Task: estimate the r²SCAN+U result for BFe2GaO5 (space group Pbam, orthorhombic).
Answer: effective density of states for holes at T = 300 K 4.3e+20 cm^-3, energy separation to the next valence band of the same spin 0.00 eV and depth of the opposite-spin valence-band top below the VBM 0.28 eV

Task: estimate the DFT-LDA result for NiCo3Al4 (space group P4/mmm).
Answer: density of states N(E) averaged over approximately EF ± 0.2 eV 0.588 states/eV per atom

Q: What does r²SCAN give for Ir4ZnAl3 intermetallic (space group Pmmm, orthorhombic)?
A: The worst-axis resistivity scaling figure of merit ρ0 × λ is 19.7 ×10⁻¹⁶ Ω m².

Task: estimate the GGA-PBEsol result for Al2BGa2Sb5 (space group R3m, rhombohedral).
Answer: lowest zone-center optical phonon frequency (negative if imaginary) 32.74 cm-1

Q: What does r²SCAN+rVV10 give for F7RbSb2 (space group P2_1/c, monoclinic)?
A: The rubidium electric field gradient (Vzz) is 3.20 ×10²¹ V/m², the asymmetry parameter η of the Rb EFG tensor is 0.81, the absolute value of eQV_zz/h at the rubidium nucleus is 10.3 MHz and the highest zero-field quadrupole resonance frequency of the Rb nuclei is 5.70 MHz.

Task: estimate the r²SCAN result for ZrNi4Al2 intermetallic (space group P2_1/m, monoclinic).
Answer: reflectance at 450 nm 50 %, reflectance at 550 nm 49 %, reflectance at 633 nm 54 % and reflectance at 650 nm 55 %

Q: What does HSE06 + spin-orbit coupling give for n-type carriers in AsMg2P3Si2 (space group C2, monoclinic)?
A: The peak thermoelectric power factor per relaxation time at 300 K for a thermopower magnitude of 100 μV/K or more is 2.4 ×10¹⁰ W/(m K² s), the peak thermoelectric power factor per relaxation time at 600 K for a thermopower magnitude of 100 μV/K or more is 9.1 ×10¹⁰ W/(m K² s) and the peak thermoelectric power factor per relaxation time at 900 K for a thermopower magnitude of 100 μV/K or more is 35 ×10¹⁰ W/(m K² s).

Task: estimate the r²SCAN+rVV10 result for CuIn3P2Te2 (space group P-4m2, tetragonal).
Answer: mass density 5.46 g/cm³, formation energy ΔEcp relative to the most competing phases 12 meV per atom and cohesion energy 3.35 eV per atom